DFT results

When H₂P₂ZrO₆ (space group P3̄m1, trigonal) is calculated with r2SCANh, the calculated band gap Eg is 5.90 eV. We ran r2SCAN+U on the (011) surface of LaMnTeO6 (space group C2/c) (ending in 2 O over 2 O and MnTe) and found that its direction-averaged surface stress (tensile positive) is 1.9 N/m. We ran DFT (r2SCAN) on Ag₂Al₂Se₃S (space group C2, monoclinic) (at 300 K) and found that its third-order force as a percentage of the second-order force for classical thermal displacements is 21, its four-phonon share of heat-carrying phonon scattering in per cent is 30 and its percentage contribution of tunneling to thermal conductivity is 20. When Sc₅Se₆ (space group C2/m, monoclinic) is calculated with DFT (r2SCAN), the stiffness coefficient c44 is 59.1 GPa, the stiffness coefficient c55 is 59.5 GPa, the stiffness coefficient c66 is 48.5 GPa, the stiffness coefficient c15 is -17.5 GPa, the stiffness coefficient c25 is 16.7 GPa and the stiffness coefficient c35 is -0.4 GPa. We ran DFT (r2SCAN) on Mg₆AgSn₅ (space group Cmmm, orthorhombic) and found that its nearest-neighbour bond length d(Mg–Ag) is 2.95 angstrom and its nearest-neighbour bond length d(Mg–Sn) is 3.00 angstrom. We ran DFT (r2SCAN) on the (100) surface of TiVN2 (space group P4/mmm) (ending in half a plane of VN over TiN) and found that its workfunction is 4.10 eV. We ran RPA, on RPBE's structures on the (101) surface of ZrIn (space group P4/mmm) (sites: 1) and found that its hydrogen adsorption energy in the random phase approximation is -0.68 eV. When P6₃mc CdSe(112̄0) deposited on P4₂/nmc ZrO₂(001) is calculated with r2SCAN+rVV10 with HSE06 band edges, the valence-band offset (CdSe minus ZrO₂) is 2.39 eV and the conduction-band offset (CdSe minus ZrO₂) is -1.84 eV. We ran r2SCAN+rVV10 on AsS glass (atomic ratio As:S = 24:76) (remark: a learned potential made the glass; its conductivities tend to be high) and found that its Cahill–Pohl κ_min at 300 K is 0.32 W/m-K, its glass-limit thermal conductivity from Cahill's formula for T ≫ ΘD is 0.33 W/m-K, its longitudinal sound velocity is 2.53 km/s and its transverse elastic wave velocity is 1.35 km/s. When TiNbO₄ (space group C2/m, monoclinic) is calculated with hybrid DFT (HSE06), the calculated direct band gap is 1.56 eV. We ran hybrid DFT (HSE06) on Zr2BC (space group Amm2) and found that its lowest optical phonon frequency at Γ (imaginary shown as negative) is 206.7 cm-1. We ran DFT (r2SCAN) on a RuSc/a-Al₂O₃ gate stack (remark: a learned potential made the glass; this method failed a lab check: effective work function on HfO₂) and found that its effective work function of the metal on the dielectric is 3.61 eV. We ran hybrid DFT (HSE06) on GaAl15Sb16O48 (space group R3) and found that its calculated electronic band gap Eg with SOC included is 3.86 eV. We ran hybrid DFT (HSE06) on BeZn₃S₂Se₂ (space group Pm, monoclinic) and found that its lowest optical phonon frequency at Γ (imaginary shown as negative) is 58.50 cm-1. When GeAsSbSe glass (atomic ratio Ge:As:Sb:Se = 28:26:15:31) is calculated with r2SCAN+rVV10 (remark: a learned potential made the glass; this method failed its lab check; its conductivities tend to be low), the thermal conductivity (Allen-Feldman, 100 K) is 0.161 W/m-K, the thermal conductivity (Allen-Feldman, 150 K) is 0.171 W/m-K, the thermal conductivity (Allen-Feldman, 200 K) is 0.175 W/m-K, the thermal conductivity (Allen-Feldman, 250 K) is 0.177 W/m-K, the thermal conductivity (Allen-Feldman, 400 K) is 0.180 W/m-K and the thermal conductivity (Allen-Feldman, 500 K) is 0.180 W/m-K. We ran r2SCAN+rVV10 on La₃RuAg (space group Pnma, orthorhombic) and found that its theoretical density is 7.25 g/cc, its E_hull (compound itself excluded from the hull) is -8 meV atom⁻¹, its atomisation energy per atom is 4.79 eV per atom and its density of states at the Fermi energy is 0.89 per eV per atom. When CsSnIF₂ (space group Pm, monoclinic) is calculated with hybrid DFT (HSE06), the calculated band gap Eg is 3.61 eV. When Ca₂MgPt₄Ge₃ (space group P4̄m2, tetragonal) (-2% biaxial strain in the (110) plane) is calculated with AM05, the calculated band gap Eg is 0.00 eV. We ran PET-OMAD-S (machine-learned potential) on La₂CP₃ (space group Imm2, orthorhombic) and found that its atomic volume is 19.7 A^3/atom. When Ra₃AlO₅ (space group I4/mcm, tetragonal) is calculated with DFT (r2SCAN), the 3p orbital population per Al atom (occupied states) is 0.7, the DOS-weighted average of E − EF over occupied Al 3p states is -2.53 eV, the 2p orbital population per O atom (occupied states) is 5.3 and the DOS-weighted average of E − EF over occupied O 2p states is -1.38 eV. We ran N12-SX on the (11-20) surface of RaCd2P2 (space group P-3m1) (8.8 Å film) and found that its surface electron affinity χ is 2.57 eV. We ran hybrid DFT (HSE06) on ordered CaS₀.₇₅Se₀.₂₅ (space group Pm3̄m, cubic) and found that its calculated smallest direct gap is 3.321 eV. We ran DFT (r2SCAN) on CrPdP (space group P6̄2m, hexagonal) and found that its plasma frequency is 2.40 eV, its rms electron group velocity at EF is 4.08 ×10⁵ m/s, its ρ0 × λ is 40.8 ×10⁻¹⁶ Ω m², its lowest plasma frequency ωp is 2.15 eV, its largest principal plasma frequency is 2.84 eV and its ρλ product along the best axis is 30.1 ×10⁻¹⁶ Ω m². We ran DFT (r2SCAN) on Y₄NpN₅ (space group I4/m, tetragonal) and found that its net spin moment is 0.00 μB/atom. When Sc₂CuGa₃ (space group P3m1, trigonal) (on the lattice of Sc2AuGa3) is calculated with PBEsol+SOC, the DOS near EF (about ±0.2 eV) is 0.249 states/eV per atom. We ran r2SCAN+rVV10 on BaNpCl6 (space group R-3) and found that its basal-plane hole effective mass is 29 mₑ and its hole mass parallel to the c-axis is 12 mₑ. We ran DFT (r2SCAN) on MgV₄AlC₂ (space group P6̄m2, hexagonal) and found that its colour parameter L* is 76, its a* coordinate in CIELAB color space is -1, its CIELAB b* is 3 and its C*ab is 3. We ran optB88-vdW on Ge5C3 (space group Cm) (+2% biaxial strain in the (001) plane) and found that its calculated band gap Eg is 0.00 eV. When the (101̄0) surface plane of Na₂Se₂ (space group P6₃/mmc, hexagonal) (outermost layer Na (out of NaSe₂), subsurface 2 Se (out of NaSe₂) and 2 Na) is calculated with r2SCAN+rVV10, the specific surface energy is 0.39 J/m^2. We ran DFT (r2SCAN) on Ta₈Nb₃ (space group C2/m, monoclinic) and found that its stiffness coefficient c46 is 1.0 GPa. When LiYb2Pt2 (space group Immm) is calculated with DFT (r2SCAN), the lithium electric field gradient (Vzz) is 0.20 ×10²¹ V/m², the Li quadrupolar asymmetry parameter ηQ is 0.93, the absolute value of the nuclear quadrupole coupling constant of lithium is 0.196 MHz and the Li NQR frequency ν_NQR (highest line) is 0.111 MHz. When a Ba self-interstitial in BaSi₄O₉ (space group P6̄c2, hexagonal) is calculated with r2SCAN with HSE06 band edges (remark: further charges may be stable), the (+/2+) level relative to the valence band maximum is 5.45 eV and the (+/2+) level's depth below the conduction band minimum is 0.74 eV.